We ran r2SCAN on BaMgZnV2O8 (Iba2) and found that its volume is 12.5 Å³/atom.